DFT results

[DFT-r2SCAN] CdTa2O6 [#36]: volume = 12.4 Å³ per atom